First-principles data

Rh₂B₃ (#194) was studied in r2SCAN meta-GGA, where its total spin moment per formula unit equals 0.00 μB.

Mn₂FeSn (#123) was studied in DFT (PBEsol) (remark: other calculations of this phase find no net moment), where its magnetic moment equals 6.10 μB per formula unit.

Within r2SCAN meta-GGA, TaNb₃N₄ (#174) is found to have a total magnetic moment of 0.00 μB per formula unit.

Within PBEsol+U, rutile-type CrO₂ (remark: not the ground state) is found to have a net magnetic moment of 0.00 μB/formula unit.

PaTc2Si2 (I4/mmm) was studied in r2SCAN meta-GGA (remark: the magnetic order is undecided), where its total magnetic moment equals 0.4 μB/formula unit.

Within r2SCAN+D4, As₂O₃ (#4) is found to have a total spin moment of 0.00 μB/formula unit.

Within HSE06 hybrid DFT, SrMn2F6 (P-31m) is found to have a total spin moment of 10.00 μB per formula unit.

Within r2SCAN+U, Al2CrO4 (I41/amd) is found to have a total magnetic moment of 0.00 μB/formula unit.

Within r2SCAN meta-GGA, LiGaPo2 (I-42d) is found to have a total spin moment of 0.00 μB/formula unit.

Within r2SCAN meta-GGA, Cu₃VSe₄ (#215) is found to have a magnetic moment of 0.00 μB per formula unit.

Within r2SCAN+rVV10, Sr₂OIF (#67) is found to have a net magnetic moment of 0.00 μB per formula unit.

Within r2SCAN meta-GGA, Al₈Hf₃N₁₂ (#157) is found to have a net moment of 0.00 μB/formula unit.